Q: What does r2SCAN with HSE06 band edges give for an O atom occupying a P lattice site in SrLi$_{4}$P$_{2}$ [R$\bar{3}$m, rhombohedral]?
A: The transition level ε(+/0) measured from the VBM is 1.62 eV and the transition level ε(+/0) measured down from the CBM is 0.03 eV.

Task: estimate the DFT (r2SCAN) result for Zn on Si's site in diamond cubic Si [Fd-3m] (remark: at or just beyond a band edge in HSE06).
Answer: transition level ε(+/0) measured from the VBM -0.06 eV

Task: estimate the r2SCAN with HSE06 band edges result for the O self-interstitial in In$_{2}$Sr$_{2}$O$_{5}$ [C2/m, monoclinic].
Answer: transition level ε(+/0) measured from the VBM 0.64 eV, transition level ε(+/0) measured down from the CBM 2.39 eV, transition level ε(0/-) measured from the VBM 2.08 eV, transition level ε(0/-) measured down from the CBM 0.96 eV, transition level ε(-/2-) measured from the VBM 2.25 eV and transition level ε(-/2-) measured down from the CBM 0.78 eV

Task: estimate the hybrid DFT (HSE06) result for the Cu-vacancy pair (Cu$_{Ga}$–V$_{As}$) in zinc-blende GaAs [F$\bar{4}$3m, cubic] (remark: the host may rearrange around Cu_Ga–v_As(-3)).
Answer: transition level ε(-/3-) measured from the VBM 1.31 eV and transition level ε(-/3-) measured down from the CBM 0.04 eV

Q: What does r2SCAN with HSE06 band edges give for the S self-interstitial in Zn$_{4}$P$_{6}$N$_{12}$S [I$\bar{4}$3m, cubic]?
A: The transition level ε(-/2-) measured from the VBM is 4.94 eV and the transition level ε(-/2-) measured down from the CBM is 0.89 eV.

Q: What does r2SCAN+rVV10 with HSE06 band edges give for an Al atom occupying a Zn lattice site in ZnTmCsSe$_{3}$ [Cmcm, orthorhombic] (remark: further charges may be stable; 4f levels left out)?
A: The transition level ε(+/-) measured from the VBM is 2.80 eV and the transition level ε(+/-) measured down from the CBM is 0.26 eV.

Q: What does DFT (r2SCAN) give for the Ca-Li pair (Ca$_{Ga}$–Li$_{Ga}$) in beta-Ga$_{2}$O$_{3}$ (remark: the host may rearrange around Ca_Ga–Li_Ga(+1))?
A: The transition level ε(+/0) measured from the VBM is 0.11 eV.

Q: What does hybrid DFT (HSE06) give for Si on Al's site in AgAlO2 [P63/mmc] (remark: further charges may be stable)?
A: The transition level ε(+/0) measured from the VBM is 2.77 eV and the transition level ε(+/0) measured down from the CBM is 0.07 eV.